{"compound": "KPbTlBr6", "space_group": "P312, #149", "method": "r2SCAN+rVV10", "theoretical smallest direct gap [eV]": 1.851}
{"compound": "Sr2TiIrO6", "space_group": "C2/m, #12", "method": "r2SCAN meta-GGA", "rms displacement at 298 K (Ir, a) [Å]": 0.049, "rms displacement at 298 K (Ir, b) [Å]": 0.049, "rms displacement at 298 K (Ir, c) [Å]": 0.048, "rms displacement at 298 K (O, a) [Å]": 0.090, "rms displacement at 298 K (O, b) [Å]": 0.095, "rms displacement at 298 K (O, c) [Å]": 0.091}
{"compound": "SmCuPb", "space_group": "P63mc", "system": "(10-12) surface", "method": "r2SCAN meta-GGA", "surface energy [J/m²]": 1.06}
{"compound": "RbBiS2", "space_group": "R-3m, #166", "method": "r2SCAN + spin-orbit coupling", "remark": "The undoped crystal's own electrons and holes change the coefficient by 10 μV/K or more up to 10¹⁸ per cm³ at 900 K, and the second set's often at heavier doping and lower temperature too. Those values hang on the gap, and on giving electrons and holes the same relaxation time. r2SCAN usually makes a gap too narrow. HSE06 gives these bands a gap of 1.49 eV", "undoped conductivity over relaxation time (a, 900 K) [×10¹⁸ per Ω m s]": 0.022, "undoped conductivity over relaxation time (c, 900 K) [×10¹⁸ per Ω m s]": 0.0015}
{"compound": "La8NiRh5", "space_group": "I-4, #82", "method": "r2SCAN meta-GGA", "plasma frequency [eV]": 2.34, "rms Fermi velocity [×10⁵ m/s]": 3.05, "resistivity times mean free path [×10⁻¹⁶ Ω m²]": 29.3, "lowest plasma frequency [eV]": 2.22, "highest plasma frequency [eV]": 2.40, "resistivity times mean free path along best axis [×10⁻¹⁶ Ω m²]": 28.1}
{"compound": "Ba3Bi2O8", "space_group": "R-3m, #166", "method": "r2SCAN meta-GGA", "bulk modulus [GPa]": 67}
{"compound": "Ba6Rh2Pd", "space_group": "P-31m, #162", "method": "r2SCAN meta-GGA", "mean Bader charge (Ba) [e]": 0.90, "mean Bader charge (Rh) [e]": -1.83, "mean Bader charge (Pd) [e]": -1.64}
{"compound": "V2Pd5Rh", "space_group": "I4/mmm, #139", "method": "SevenNet-l3i5 (machine-learned potential)", "lowest optical phonon at the zone centre (negative if imaginary) [cm⁻¹]": -65.49}
{"compound": "KLuO2", "space_group": "P6_3/mmc, #194", "system": "shear strain of +4.5% between the [1-100] and [11-20] directions", "method": "MACE-MPA-0 (machine-learned potential)", "lowest optical phonon at the zone centre (negative if imaginary) [cm⁻¹]": 37.96}
{"compound": "La3RuIn", "space_group": "P6_3/mmc, #194", "system": "(10-10)-oriented surface, 13.0 Å thick film", "method": "r2SCAN meta-GGA", "mean distance to the nearest neighbour [Å]": 2.931, "distance between the film's outermost nuclei [Å]": 11.24, "shortest distance between two atoms [Å]": 2.671}
{"compound": "Ru2NbAl", "space_group": "Fm-3m", "method": "r2SCAN meta-GGA", "absorption of a small sphere in water (400 to 700 nm) [μm²/μm³]": 4.5, "absorption of a small sphere in water (700 to 1350 nm) [μm²/μm³]": 1.4}
{"compound": "La2Au3ZnGa4", "space_group": "P-4m2, #115", "method": "r2SCAN meta-GGA", "elastic constant (C11) [GPa]": 159, "elastic constant (C12) [GPa]": 46.0, "elastic constant (C13) [GPa]": 83.6, "elastic constant (C33) [GPa]": 133, "elastic constant (C44) [GPa]": 44.7, "elastic constant (C66) [GPa]": 29.5}
{"compound": "ordered Hg0.5Zn0.5S", "space_group": "P-4m2, #115", "method": "r2SCAN + spin-orbit coupling", "remark": "The undoped crystal's own electrons and holes change the coefficient by 10 μV/K or more up to 10¹⁸ per cm³ at 900 K, and the second set's often at heavier doping and lower temperature too. Those values hang on the gap, and on giving electrons and holes the same relaxation time. r2SCAN usually makes a gap too narrow. HSE06 gives these bands a gap of 1.54 eV", "undoped Seebeck coefficient with scattering by density of states (600 K) [μV/K]": -741, "undoped Seebeck coefficient with scattering by density of states (900 K) [μV/K]": -486}
{"compound": "Ti2ZnN", "space_group": "P6_3/mmc, #194", "system": "Ir-on-Zn substitution (IrZn), sublattice concentration 1/8", "method": "HSE06 hybrid DFT", "density of states within about 0.4 eV of the Fermi level [states/eV per atom]": 0.366}
{"compound": "Ti2O(PO4)2", "space_group": "C2/m, #12", "system": "temperature: 300, mass of: Ti, mass: 178.5", "method": "Boltzmann equation in the hybrid HSE06, with Ti's mass set to 178.5", "mean lattice thermal conductivity at 300 K by the Boltzmann equation in HSE06, with one element's mass changed [W/(m K)]": 4.70, "lattice thermal conductivity in its best direction at 300 K by the Boltzmann equation in HSE06, with one element's mass changed [W/(m K)]": 7.62, "lattice thermal conductivity in its worst direction at 300 K by the Boltzmann equation in HSE06, with one element's mass changed [W/(m K)]": 2.78, "ratio of the best direction's lattice thermal conductivity to the worst's at 300 K by the Boltzmann equation in HSE06, with one element's mass changed": 2.74, "mean lattice thermal conductivity with one isotope of each element at 300 K by the Boltzmann equation in HSE06, with one element's mass changed [W/(m K)]": 4.73, "mean width of the phonons, as a share of their frequency, at 300 K by the Boltzmann equation in HSE06, with one element's mass changed [%]": 2.10}
{"compound": "Pt8Al21", "space_group": "I41/a", "method": "r2SCAN meta-GGA", "states at Fermi level with spin-orbit coupling [per eV per atom]": 0.20, "cohesive energy with spin-orbit coupling [eV/atom]": 4.83}
{"compound": "NiPd12Bi3", "space_group": "P4/mmm, #123", "method": "r2SCAN meta-GGA", "theoretical band gap [eV]": 0.00}
{"compound": "Ag2HgSnTeSe3", "space_group": "Cm, #8", "method": "r2SCAN+rVV10", "remark": "without LO-TO splitting", "highest zone-center phonon frequency [cm⁻¹]": 229}
{"compound": "yttrium oxyborate", "space_group": "Cmc2_1, #36", "method": "r2SCAN meta-GGA", "elastic constant (C44) [GPa]": 66.5, "elastic constant (C55) [GPa]": 66.2, "elastic constant (C66) [GPa]": 52.3}
{"compound": "CaScB4", "space_group": "P6/mmm, #191", "method": "r2SCAN meta-GGA", "colour CIELAB (L*)": 68, "colour CIELAB (a*)": -10, "colour CIELAB (b*)": 0.00, "colour CIELAB (C*)": 10}
{"compound": "CaRh3Sn2", "space_group": "P6mm, #183", "method": "r2SCAN meta-GGA", "states at Fermi level with spin-orbit coupling [per eV per atom]": 0.46}
{"compound": "Fm-3m Ag(110) on F-43m TiCoSb(110)", "method": "r2SCAN+rVV10", "remark": "this method failed a lab check: work of separation", "work of separation [J/m²]": 2.25}
{"compound": "Sr3Ir4Zn2", "space_group": "C2/m, #12", "method": "r2SCAN meta-GGA", "plasma frequency [eV]": 2.15, "rms Fermi velocity [×10⁵ m/s]": 2.49, "resistivity times mean free path [×10⁻¹⁶ Ω m²]": 29.4, "lowest plasma frequency [eV]": 1.48, "highest plasma frequency [eV]": 2.56, "resistivity times mean free path along best axis [×10⁻¹⁶ Ω m²]": 20.3}
{"compound": "AgPuCl6", "space_group": "R-3", "method": "r2SCAN+U", "mean Bader basin volume (Ag) [Å³]": 18.1, "mean Bader basin volume (Pu) [Å³]": 17.1, "mean Bader basin volume (Cl) [Å³]": 30.5}
{"compound": "BaPd5Sb2", "space_group": "Immm, #71", "method": "r2SCAN meta-GGA", "quadrupole coupling size (Sb) [MHz]": 245, "highest NQR line (Sb) [MHz]": 66.6}
{"compound": "Ta2Se(001)/SiC(110) (F-43m) interface", "method": "r2SCAN+rVV10", "remark": "this method failed a lab check: work of separation", "work of separation [J/m²]": 0.50}
{"compound": "BeZnGe2As4", "space_group": "I-4, #82", "system": "(001)-oriented surface, a half layer of As termination above ZnGe and, on the other side, a half layer of As termination above BeGe", "method": "r2SCAN meta-GGA", "mean surface energy [J/m²]": 0.92, "empty surface states below conduction bottom [eV]": 0.42, "mean tensile surface stress averaged over directions [N/m]": 0.9}
{"compound": "Ta6Mo", "space_group": "I4/mmm", "system": "(101) surface, 9.6 Å film", "method": "r2SCAN meta-GGA", "surface energy [J/m²]": 2.92}
{"compound": "Ca3Pt7Cu2", "space_group": "R-3m, #166", "method": "r2SCAN meta-GGA", "states at the Fermi level per eV per atom of its element (Ca 3d)": 0.15, "states at the Fermi level per eV per atom of its element (Pt 5d)": 0.60, "states at the Fermi level per eV per atom of its element (Cu 3d)": 0.22}
{"compound": "Zr2RhGa2", "space_group": "P4/mbm, #127", "method": "r2SCAN meta-GGA", "colour CIELAB (L*)": 77, "colour CIELAB (a*)": -3, "colour CIELAB (b*)": -1, "colour CIELAB (C*)": 3}
{"compound": "PbTi2O5", "space_group": "Pmmn, #59", "method": "r2SCAN meta-GGA", "remark": "without LO-TO splitting", "highest zone-center phonon frequency [cm⁻¹]": 870}
{"compound": "Ti3Al2O", "space_group": "P4_132, #213", "method": "r2SCAN meta-GGA", "bulk modulus [GPa]": 158}